Calculated properties

[hybrid DFT (HSE06)] RaSnTeO6 in P312: theoretical minimum vertical gap between the valence and conduction bands = 4.44 eV, theoretical E_g^SOC = 4.27 eV, theoretical minimum direct band gap with spin-orbit coupling = 4.37 eV
[hybrid DFT (HSE06)] Yb2CdSe4 in Fd-3m: theoretical minimum vertical gap between the valence and conduction bands = 1.49 eV
[B3LYP] rocksalt AgCl in Fm-3m, structure from r2SCAN relaxation: theoretical minimum vertical gap between the valence and conduction bands = 4.82 eV [expt.: smallest direct gap 5.15 eV]
[hybrid DFT (HSE06)] Ag2VO2(AsO4) in P-1: theoretical minimum vertical gap between the valence and conduction bands = 2.94 eV, theoretical E_g^SOC = 2.86 eV